Simulation summary

r2SCAN gives F47La6Zr8 (No. 5) a formation energy of -4.09 eV per atom.
LDA gives ordered In0.2Ga0.8P (No. 8) (remark: doubtful: it includes the strain energy of another functional's geometry) a formation energy of -0.34 eV per atom.
r2SCAN+U gives Fe5O8Si (No. 14) a shear modulus of 64 GPa and a Young's modulus of 171 GPa.
r2SCAN gives CoPt7 (Fm-3m) a rms displacement along one axis at 298 K (Co) of 0.081 Å and a rms displacement along one axis at 298 K (Pt) of 0.068 Å.
r2SCAN gives BNiPd (No. 11) a states at the Fermi level per eV per atom of its element (Ni 3d) of 0.56, a states at the Fermi level per eV per atom of its element (Pd 4d) of 0.36 and a states at the Fermi level per eV per atom of its element (B 2p) of 0.23.
r2SCAN gives ScPtCu (Cmcm) an absorption of a small sphere in water (400 to 700 nm) of 19 μm²/μm³ and an absorption of a small sphere in water (700 to 1350 nm) of 4.6 μm²/μm³.
HSE06 predicts that the (112) surface of tetragonal SiS2 (I-42d) (ending in half a plane of S over S and Si, from the bulk band edges) has a surface ionization energy of 7.51 eV.
AM05 predicts that AlTiZn (No. 71) has a volume of 15.0 Å³ per atom.
r2SCAN+rVV10 with HSE06 band edges gives a S-on-In antisite defect in In2SSe2 (No. 109) (remark: From another starting structure this defect rearranged the whole cell, so a lower form exists, its energies are upper limits, and its levels may be wrong) a unpaired electrons (charge +1) of 0.00, a unpaired electrons (charge 0) of 1 and a unpaired electrons (charge -1) of 0.00.
r2SCAN gives ordered Hf0.25Ti0.75 (No. 194) a density of 7.19 g/cm³, an energy above competing phases of 44 meV/atom, a cohesive energy of 5.07 eV/atom and a states at Fermi level of 0.88 per eV per atom.
r2SCAN+U predicts that Ba9Ca3Fe8La4O30 (No. 1) has a bulk over shear modulus of 2.00, a longitudinal sound speed of 5.39 km/s, a transverse sound speed of 2.95 km/s, a mean sound speed of 3.29 km/s, a Debye temperature of 395 K and a minimum lattice thermal conductivity of 1.0 W/(m K).
r2SCAN gives Fe3Hf2Pt (No. 194) an interband ε2 (0.5 eV) of 62, an interband ε2 (0.75 eV) of 59, an interband ε2 (1 eV) of 56, an interband ε2 (1.25 eV) of 50, an interband ε2 (1.5 eV) of 40 and an interband ε2 (2 eV) of 24.
r2SCAN gives Au2GdLi (No. 194) a mean Bader charge (Li) of 0.86 e, a mean Bader charge (Gd) of 1.65 e and a mean Bader charge (Au) of -1.26 e.
r2SCAN gives CoZr2S4 (Cm) an energy above hull of 43 meV/atom, a cohesive energy of 5.48 eV/atom and a density of 4.51 g/cm³.
r2SCAN predicts that Cu3NiZn4 (No. 123) has a mean Bader basin volume (Ni) of 12.1 Å³, a mean Bader basin volume (Cu) of 12.6 Å³ and a mean Bader basin volume (Zn) of 12.0 Å³.
HSE06 gives Br4InNa2Rb (No. 10) a theoretical least direct gap of 3.75 eV and a theoretical band gap with spin-orbit coupling of 3.46 eV.
r2SCAN gives Fe5Ta (No. 65) a states at the Fermi level of 0.50 per eV per atom.
r2SCAN+rVV10 and r2SCAN gives ordered Ba0.25Ca0.75S (No. 194) an electron Frohlich coupling of 1.74, an electron polaron binding of 72 meV, an electron polaron mass of 0.80 m_e, a hole Frohlich coupling of 1.79, a hole polaron binding of 74 meV and a hole polaron mass of 0.84 m_e.
BEEF-vdW predicts that B4C2CoIr3La2 (No. 134) has a density of states within about 0.4 eV of the Fermi level of 0.570 states/eV per atom.
r2SCAN+U predicts that Ag3F8Mn (No. 148) has a site moments (Ag) of -0.23 μB and a site moments (Mn) of 2.58 μB.
r2SCAN predicts that NpO12Tl2U3 (No. 166) has a magnetic moment of 0.17 μB per atom.
r2SCAN gives EuF3Rb (No. 167) a formation energy of -3.55 eV per atom.
r2SCAN gives AsN2Np2 (No. 164) a mean Bader basin volume (Np) of 17.8 Å³, a mean Bader basin volume (As) of 25.7 Å³ and a mean Bader basin volume (N) of 12.7 Å³.
r2SCAN gives GaNiS2 (No. 160) a formation energy of -0.57 eV per atom.
r2SCAN+rVV10 shifted to the HSE06 gap gives CaRb2S4Sn2 (No. 12) a theoretical onset above band gap of 0.13 eV, a direct absorption at 589 nm of 10 per μm and an efficiency of an ideal solar cell 0.5 μm thick by direct absorption of 27.9 %.
r2SCAN + SOC gives holes in YBi2O4Br (P4/mmm) a Seebeck coefficient at 900 K (doping 1e+18 per cm³) of 745 μV/K, a Seebeck coefficient at 900 K (doping 1e+19 per cm³) of 547 μV/K, a Seebeck coefficient at 900 K (doping 1e+20 per cm³) of 351 μV/K and a Seebeck coefficient at 900 K (doping 1e+21 per cm³) of 168 μV/K.
r2SCAN gives delafossite LuAgO2 (R-3m) (at 600 K) a cubic forces at classical thermal displacements percent of harmonic of 28, a four phonon percent of heat carrying phonons scattering of 33 and a tunnelling percent of conductivity of 4.
HSE06 predicts that Ba3Mn2O9Ru (No. 160) has a theoretical least direct gap of 1.85 eV.
AM05 predicts that GaAl2PAs2 (Immm) has a volume of 17.5 Å³ per atom.
PBEsol gives CaPdSb2O6 (R3) an electron effective mass of 0.99 electron masses.
PBEsol gives a neutral Fe vacancy in Zr2Fe3Rh (P63/mmc) (36-atom cell, from the pure elements) (remark: doubtful) a formation energy of 2.49 eV.
r2SCAN+U predicts that Cu3(CO3)2(OH)2 (No. 14) has an electrons per atom (filled shells, Cu 3d) of 9.2, a band centre from the valence band top (filled shells, Cu 3d) of -3.40 eV, an electrons per atom (filled shells, H 1s) of 0.3, a band centre from the valence band top (filled shells, H 1s) of -6.77 eV, an electrons per atom (filled shells, C 2p) of 1.4 and a band centre from the valence band top (filled shells, C 2p) of -6.31 eV.